With r2SCAN, we obtain for Al<sub>2</sub>GaLa<sub>2</sub>Ge in P-6m2 ((0001) in-plane biaxial strain of +1%) a lowest optical phonon at the zone centre (negative if imaginary) of 49.06 cm⁻¹.

Calculations on CsVOBr3Cl in P1 with rVV10 yield a lowest optical phonon at the zone centre (negative if imaginary) of 54.88 cm⁻¹.

Calculations on Bi<sub>4</sub>Rh<sub>4</sub>Se<sub>3</sub>S in R3 (+0.8% uniaxial deformation along [11-20]) with PBEsol yield a lowest optical phonon at the zone centre (negative if imaginary) of 75.11 cm⁻¹.

Calculations on tungsten digermanide in I4/mmm ((001) in-plane biaxial strain of +1%) with PBEsol yield a lowest optical phonon at the zone centre (negative if imaginary) of 162.3 cm⁻¹.

Calculations on Y<sub>2</sub>GaScN<sub>4</sub> in Cmmm with PBEsol yield a lowest optical phonon at the zone centre (negative if imaginary) of -130.1 cm⁻¹.

Calculations on Pt<sub>4</sub>Hf in I4/m with r2SCAN yield a lowest optical phonon at the zone centre (negative if imaginary) of 94.06 cm⁻¹.

With PBEsol, we obtain for HgLi<sub>2</sub>Br<sub>4</sub> in I-42m (under an applied pressure of 1 GPa) a lowest optical phonon at the zone centre (negative if imaginary) of 42.34 cm⁻¹, a mean electronic relative permittivity of 3.876, a long-wavelength refractive index (mean over directions) of 1.969 and a birefringence (extraordinary less ordinary index) of -0.031.

Calculations on K2CdSnS4 in I-42m (at 6 GPa) with r2SCAN yield a lowest optical phonon at the zone centre (negative if imaginary) of 72.70 cm⁻¹, a mean electronic relative permittivity of 5.082, a long-wavelength refractive index (mean over directions) of 2.254 and a birefringence (extraordinary less ordinary index) of 0.272.

With r2SCAN, we obtain for Zn<sub>6</sub>Hg<sub>2</sub>S<sub>5</sub>Se<sub>3</sub> in P3m1 a lowest optical phonon at the zone centre (negative if imaginary) of 11.65 cm⁻¹.

With MACE-MPA-0 (machine-learned potential), we obtain for CuBi2PbO6 in R3 a lowest optical phonon at the zone centre (negative if imaginary) of 34.46 cm⁻¹.

With r2SCAN, we obtain for LaIn2AuO6 in P-1 a lowest optical phonon at the zone centre (negative if imaginary) of 91.09 cm⁻¹, a mean electronic relative permittivity of 4.998 and a long-wavelength refractive index (mean over directions) of 2.236.

Calculations on HgPtTi in P4/nmm (+2.4% shear deformation between [100] and [001]) with MACE-MPA-0 (machine-learned potential) yield a lowest optical phonon at the zone centre (negative if imaginary) of 38.29 cm⁻¹.